Computed values

| crystal | space group | case | method | remark | result | lab value |
|---|---|---|---|---|---|---|
| Sr4Hf0.714Ti2.286O10 | I4/mmm, no. 139 | disordered solid solution | HSE06 | - | calculated energy gap including spin-orbit interaction 3.57 eV; calculated min. direct gap 3.90 eV; calculated E_g bowing factor 1.31 eV | - |
| PuV3O9 | C2/c | - | r2SCAN+U | - | total magnetic moment per atom 0.38 μ_B/atom | - |
| IrGeP | Pmn21, no. 31 | - | r2SCAN + SOC | The undoped crystal's own electrons and holes change the coefficient by 10 μV/K or more up to 10¹⁸ per cm³ at 300 K, up to 10¹⁹ at 600 K and up to 10²⁰ at 900 K, and the second set's often at heavier doping and lower temperature too. Those values hang on the gap, and on giving electrons and holes the same relaxation time. r2SCAN usually makes a gap too narrow. HSE06 gives these bands a gap of 0.45 eV | a-axis electrical conductivity per relaxation time σ/τ of the undoped material at 300 K 0.065 ×10¹⁸ per Ω m s; a-axis electrical conductivity per relaxation time σ/τ of the undoped material at 600 K 0.85 ×10¹⁸ per Ω m s; a-axis electrical conductivity per relaxation time σ/τ of the undoped material at 900 K 3.1 ×10¹⁸ per Ω m s; undoped electrical conductivity over relaxation time along the b axis at 300 K 0.079 ×10¹⁸ per Ω m s; undoped electrical conductivity over relaxation time along the b axis at 600 K 1.1 ×10¹⁸ per Ω m s; undoped electrical conductivity over relaxation time along the b axis at 900 K 4.1 ×10¹⁸ per Ω m s | - |
| Ca2YS3 | P-3m1, no. 164 | - | r2SCAN+rVV10 | - | total magnetic moment per atom 0.00 μ_B/atom | - |
| Li2ZnSe2 | P3m1, no. 156 | - | r2SCAN + SOC | - | Δ_SO 0.38 eV; spin splitting of the valence band 0.00 meV; conduction-band spin splitting 0.00 meV; spin-splitting strength α in the conduction band 0.09 eV Å | - |
| MnCo3B4 | Pm | - | r2SCAN | - | principal EFG component V_zz at the Mn site -2.30 ×10²¹ V/m²; EFG asymmetry parameter η at the Mn site 0.06; Mn quadrupolar coupling magnitude 18.3 MHz; highest ν_NQR(Mn) 5.50 MHz | - |
| kagome FeSn | P6/mmm, no. 191 | - | r2SCAN | - | interband ε_2 at 3 eV 8.5; interband ε_2 at 5 eV 13 | - |
| Pb0.756Ca0.244Se | Fm-3m | random alloy | HSE06 | - | calculated E_gap 1.55 eV | - |
| V4GeSiN2 | P-6m2, no. 187 | - | r2SCAN | - | interband ε_2 at 0.5 eV 99; interband ε_2 at 0.75 eV 63; interband ε_2 at 1 eV 52; interband ε_2 at 1.25 eV 55; interband ε_2 at 1.5 eV 28; interband ε_2 at 2 eV 15 | - |
| InAlSe2 | C2/c, no. 15 | - | PBEsol | - | calculated E_gap 0.00 eV | - |
| Ca3NF3 | Pm-3m, no. 221 | - | r2SCAN | - | mean Bader atomic volume of calcium 12.2 Å3; mean Bader atomic volume of nitrogen 20.0 Å3; mean Bader atomic volume of fluorine 17.3 Å3 | - |
| alpha-Sr3(PO4)2 | R-3m | - | revPBE | - | formation energy -2.71 eV atom⁻¹ | formation enthalpy = -987.3 kcal/mol (298 K) |
| W2Co3Al | Cmmm, no. 65 | (001) biaxial strain, ε_∥ = -3.6%, ε_⊥ = 0 | TM | - | electronic DOS in a window of about ±0.2 eV centered on the Fermi energy 0.745 states/eV per atom | - |
| Mg2Al4Si5O18 | Cccm, no. 66 | phosphorus incorporated on the silicon sublattice, site at 0 0 0.25, multiplicity 4, Wyckoff letter a | r2SCAN with HSE06 band edges | - | FWHM at 300 K of the luminescence from hole capture by a centre of charge -1 0.92 eV | - |
| Ni3Au2Al2 | R-3m, no. 166 | - | r2SCAN | - | shear modulus μ 42.6 GPa; Young's modulus (Y) 117 GPa; Poisson's ratio ν 0.37; ρ 10.7 g/cm^3; K 155 GPa; universal anisotropy 0.62 | - |
| CsRhTeO6 | P312, no. 149 | - | r2SCAN | - | hole eff. mass (ab plane) 5.0 m₀ | - |